DFT results

With r²SCAN, we obtain for Zr3Ge in P42/n (at 300 K) (remark: metallic, and in good metals electrons carry most of the heat; the lattice part leaves out scattering by electrons, so may be too high) a lattice thermal conductivity of 4.4 W/(m K), an isotopically pure lattice thermal conductivity of 4.5 W/(m K), a lattice thermal conductivity in 100 nm grains of 2.9 W/(m K), a lattice thermal diffusivity of 2.3 mm²/s, an isochoric heat capacity of 1.87 MJ/(m³ K) and a heat capacity weighted anharmonic linewidth percent of frequency of 0.59.
With r2SCAN+U, we obtain for Mg5CoO6 in C2/m (at 600 K) a lattice thermal conductivity of 11 W/(m K), an isotopically pure lattice thermal conductivity of 11 W/(m K), a lattice thermal conductivity in 100 nm grains of 7.7 W/(m K), a lattice thermal diffusivity of 2.7 mm²/s, an isochoric heat capacity of 4.10 MJ/(m³ K) and a heat capacity weighted anharmonic linewidth percent of frequency of 2.4.
Calculations on Ga2SnTe in I-42d (at 600 K) with r2SCAN+rVV10 yield a lattice thermal conductivity of 4.2 W/(m K), an isotopically pure lattice thermal conductivity of 4.2 W/(m K), a lattice thermal conductivity in 100 nm grains of 2.3 W/(m K), a lattice thermal diffusivity of 3.0 mm²/s, an isochoric heat capacity of 1.39 MJ/(m³ K) and a heat capacity weighted anharmonic linewidth percent of frequency of 3.0.
Calculations on Ge2P2S6 in P21/c (at 600 K) with r²SCAN yield a lattice thermal conductivity of 0.91 W/(m K), an isotopically pure lattice thermal conductivity of 0.91 W/(m K), a lattice thermal conductivity in 100 nm grains of 0.78 W/(m K), a lattice thermal diffusivity of 0.53 mm²/s, an isochoric heat capacity of 1.72 MJ/(m³ K) and a heat capacity weighted anharmonic linewidth percent of frequency of 5.5.
With r²SCAN, we obtain for Ge2ON2 in Cmc21 (at 300 K) a lattice thermal conductivity of 43 W/(m K), an isotopically pure lattice thermal conductivity of 45 W/(m K), a lattice thermal conductivity in 100 nm grains of 16 W/(m K), a lattice thermal diffusivity of 21 mm²/s, an isochoric heat capacity of 2.01 MJ/(m³ K) and a heat capacity weighted anharmonic linewidth percent of frequency of 0.63.
Calculations on Ba2Ge in Pnma (at 300 K) with r²SCAN yield a lattice thermal conductivity (a) of 0.80 W/(m K), a lattice thermal conductivity (b) of 0.84 W/(m K) and a lattice thermal conductivity (c) of 0.83 W/(m K).
With r2SCAN+rVV10, we obtain for Mn3AlTe6 in Pm (at 300 K) (remark: metallic, and in good metals electrons carry most of the heat; the lattice part leaves out scattering by electrons, so may be too high) a lattice thermal conductivity of 1.5 W/(m K), an isotopically pure lattice thermal conductivity of 1.6 W/(m K), a lattice thermal conductivity in 100 nm grains of 1.2 W/(m K), a lattice thermal diffusivity of 1.1 mm²/s, an isochoric heat capacity of 1.41 MJ/(m³ K) and a heat capacity weighted anharmonic linewidth percent of frequency of 2.4.
With r2SCAN+U, we obtain for paramontroseite VO2 (at 600 K) a lattice thermal conductivity (a) of 5.3 W/(m K), a lattice thermal conductivity (b) of 8.4 W/(m K) and a lattice thermal conductivity (c) of 3.6 W/(m K).
Calculations on HfSnS3 in Pnma (at 600 K) with r2SCAN+rVV10 yield a lattice thermal conductivity of 1.0 W/(m K), an isotopically pure lattice thermal conductivity of 1.0 W/(m K), a lattice thermal conductivity in 100 nm grains of 0.86 W/(m K), a lattice thermal diffusivity of 0.60 mm²/s, an isochoric heat capacity of 1.71 MJ/(m³ K) and a heat capacity weighted anharmonic linewidth percent of frequency of 6.4.
Calculations on VFeRuAl in F-43m (at 300 K) with r²SCAN yield a lattice thermal conductivity of 41 W/(m K), an isotopically pure lattice thermal conductivity of 45 W/(m K), a lattice thermal conductivity in 100 nm grains of 22 W/(m K), a lattice thermal diffusivity of 14 mm²/s, an isochoric heat capacity of 2.92 MJ/(m³ K) and a heat capacity weighted anharmonic linewidth percent of frequency of 0.27.
Calculations on Cu2CdSiSe2S2 in C2 (at 300 K) with r²SCAN yield a lattice thermal conductivity of 3.2 W/(m K), an isotopically pure lattice thermal conductivity of 3.3 W/(m K), a lattice thermal conductivity in 100 nm grains of 1.5 W/(m K), a lattice thermal diffusivity of 1.8 mm²/s, an isochoric heat capacity of 1.83 MJ/(m³ K) and a heat capacity weighted anharmonic linewidth percent of frequency of 3.4.
Calculations on Cd2Ge2As3P in C2 (at 600 K) with r2SCAN+rVV10 yield a lattice thermal conductivity of 3.2 W/(m K), an isotopically pure lattice thermal conductivity of 3.2 W/(m K), a lattice thermal conductivity in 100 nm grains of 1.7 W/(m K), a lattice thermal diffusivity of 1.9 mm²/s, an isochoric heat capacity of 1.68 MJ/(m³ K) and a heat capacity weighted anharmonic linewidth percent of frequency of 2.9.
Calculations on glaserite-type Na3Fe(PO4)2 (at 300 K) with r2SCAN+U yield a lattice thermal conductivity of 1.9 W/(m K), an isotopically pure lattice thermal conductivity of 1.9 W/(m K), a lattice thermal conductivity in 100 nm grains of 1.7 W/(m K), a lattice thermal diffusivity of 0.73 mm²/s, an isochoric heat capacity of 2.60 MJ/(m³ K) and a heat capacity weighted anharmonic linewidth percent of frequency of 4.1.
With r²SCAN, we obtain for α-BeSO4 (at 600 K) a lattice thermal conductivity (a) of 6.8 W/(m K), a lattice thermal conductivity (b) of 6.8 W/(m K) and a lattice thermal conductivity (c) of 5.5 W/(m K).
With r2SCAN+rVV10, we obtain for Rb3Ru2Cl9 in P63/mmc (at 300 K) a lattice thermal conductivity of 0.65 W/(m K), an isotopically pure lattice thermal conductivity of 0.66 W/(m K), a lattice thermal conductivity in 100 nm grains of 0.57 W/(m K), a lattice thermal diffusivity of 0.42 mm²/s, an isochoric heat capacity of 1.52 MJ/(m³ K) and a heat capacity weighted anharmonic linewidth percent of frequency of 4.3.
With r2SCAN+U, we obtain for MnPtF6 in R-3 (at 600 K) a lattice thermal conductivity of 3.1 W/(m K), an isotopically pure lattice thermal conductivity of 3.1 W/(m K), a lattice thermal conductivity in 100 nm grains of 2.7 W/(m K), a lattice thermal diffusivity of 1.0 mm²/s, an isochoric heat capacity of 2.97 MJ/(m³ K) and a heat capacity weighted anharmonic linewidth percent of frequency of 7.2.
With r²SCAN, we obtain for ordered ZnGe0.5Si0.5As2 in I-4 (at 600 K) a lattice thermal conductivity (a) of 8.8 W/(m K), a lattice thermal conductivity (b) of 8.8 W/(m K) and a lattice thermal conductivity (c) of 8.7 W/(m K).
Calculations on AlNbO4 in Pbcn (at 600 K) with r²SCAN yield a lattice thermal conductivity (a) of 4.0 W/(m K), a lattice thermal conductivity (b) of 2.4 W/(m K) and a lattice thermal conductivity (c) of 4.1 W/(m K).
With r²SCAN, we obtain for CaHfWO6 in P-31c (at 600 K) a lattice thermal conductivity (a) of 2.8 W/(m K), a lattice thermal conductivity (b) of 2.8 W/(m K) and a lattice thermal conductivity (c) of 1.4 W/(m K).
Calculations on Gd2SiO5 in P21/c (at 600 K) with r²SCAN yield a lattice thermal conductivity of 1.3 W/(m K), an isotopically pure lattice thermal conductivity of 1.3 W/(m K), a lattice thermal conductivity in 100 nm grains of 1.2 W/(m K), a lattice thermal diffusivity of 0.43 mm²/s, an isochoric heat capacity of 2.90 MJ/(m³ K) and a heat capacity weighted anharmonic linewidth percent of frequency of 7.6.
With r2SCAN+rVV10, we obtain for ordered Sr0.25Ca0.75Se in P4/mmm (at 300 K) a lattice thermal conductivity (a) of 12 W/(m K), a lattice thermal conductivity (b) of 12 W/(m K) and a lattice thermal conductivity (c) of 8.0 W/(m K).
With r2SCAN+rVV10, we obtain for CaMgTe2 in R-3m (at 300 K) a lattice thermal conductivity of 3.6 W/(m K), an isotopically pure lattice thermal conductivity of 3.7 W/(m K), a lattice thermal conductivity in 100 nm grains of 2.5 W/(m K), a lattice thermal diffusivity of 2.6 mm²/s, an isochoric heat capacity of 1.38 MJ/(m³ K) and a heat capacity weighted anharmonic linewidth percent of frequency of 3.9.
With r2SCAN+rVV10, we obtain for Cs2CdTe2 in Ibam (at 300 K) a lattice thermal conductivity (a) of 0.51 W/(m K), a lattice thermal conductivity (b) of 0.41 W/(m K) and a lattice thermal conductivity (c) of 0.96 W/(m K).
With r2SCAN+U, we obtain for SrNiSi2O6 in C2/c (at 600 K) a lattice thermal conductivity (a) of 3.2 W/(m K), a lattice thermal conductivity (b) of 2.6 W/(m K) and a lattice thermal conductivity (c) of 4.3 W/(m K).
Calculations on CaAl2O4 in P21/c (at 300 K) with r²SCAN yield a lattice thermal conductivity of 2.6 W/(m K), an isotopically pure lattice thermal conductivity of 2.6 W/(m K), a lattice thermal conductivity in 100 nm grains of 2.3 W/(m K), a lattice thermal diffusivity of 1.1 mm²/s, an isochoric heat capacity of 2.28 MJ/(m³ K) and a heat capacity weighted anharmonic linewidth percent of frequency of 2.1.
With r2SCAN+U, we obtain for CsV(SO4)2 in P-3 (at 600 K) a lattice thermal conductivity of 1.2 W/(m K), an isotopically pure lattice thermal conductivity of 1.2 W/(m K), a lattice thermal conductivity in 100 nm grains of 1.1 W/(m K), a lattice thermal diffusivity of 0.52 mm²/s and an isochoric heat capacity of 2.33 MJ/(m³ K).
Calculations on Sc4GeTe4 in C2/m (at 300 K) with r2SCAN+rVV10 yield a lattice thermal conductivity of 5.3 W/(m K), an isotopically pure lattice thermal conductivity of 5.4 W/(m K), a lattice thermal conductivity in 100 nm grains of 3.1 W/(m K), a lattice thermal diffusivity of 3.5 mm²/s, an isochoric heat capacity of 1.49 MJ/(m³ K) and a heat capacity weighted anharmonic linewidth percent of frequency of 1.0.
With r²SCAN, we obtain for Ca2RhSbO6 in P21/c (at 600 K) a lattice thermal conductivity (a) of 3.5 W/(m K), a lattice thermal conductivity (b) of 3.6 W/(m K) and a lattice thermal conductivity (c) of 3.2 W/(m K).
With r²SCAN, we obtain for Ho2Cu(SO4)2(TeO3)2 in P-1 (at 300 K) a lattice thermal conductivity of 2.2 W/(m K), an isotopically pure lattice thermal conductivity of 2.3 W/(m K), a lattice thermal conductivity in 100 nm grains of 1.8 W/(m K), a lattice thermal diffusivity of 1.0 mm²/s, an isochoric heat capacity of 2.23 MJ/(m³ K) and a heat capacity weighted anharmonic linewidth percent of frequency of 2.4.
With r2SCAN+U, we obtain for AgMgNiF6 in C2/c (at 300 K) a lattice thermal conductivity (a) of 5.2 W/(m K), a lattice thermal conductivity (b) of 4.1 W/(m K) and a lattice thermal conductivity (c) of 3.1 W/(m K).
With r²SCAN, we obtain for Sr2Cu2HfS5 in C2/m (at 300 K) a lattice thermal conductivity of 1.7 W/(m K), an isotopically pure lattice thermal conductivity of 1.8 W/(m K), a lattice thermal conductivity in 100 nm grains of 1.4 W/(m K), a lattice thermal diffusivity of 0.93 mm²/s, an isochoric heat capacity of 1.87 MJ/(m³ K) and a heat capacity weighted anharmonic linewidth percent of frequency of 4.3.
With r²SCAN, we obtain for Cm6HfO12 in R-3 (at 300 K) a lattice thermal conductivity of 5.5 W/(m K), an isotopically pure lattice thermal conductivity of 5.5 W/(m K), a lattice thermal conductivity in 100 nm grains of 3.2 W/(m K), a lattice thermal diffusivity of 2.3 mm²/s, an isochoric heat capacity of 2.41 MJ/(m³ K) and a heat capacity weighted anharmonic linewidth percent of frequency of 2.2.